Computed values

According to DFT-PBEsol, MnZn [#221] (remark: other calculations of this phase find no net moment) has a magnetic moment of 2.79 μB per formula unit. At the r2SCAN+rVV10 level, geikielite (MgTiO$_{3}$) [#148] shows a magnetic moment of 0.00 μB per formula unit. At the DFT-r2SCAN level, Hf$_{3}$Rh$_{4}$ [#148] shows a magnetic moment of 0.00 μB per formula unit. According to DFT-r2SCAN, YCo$_{4}$In [#216] has a magnetic moment of 6.5 μB per formula unit.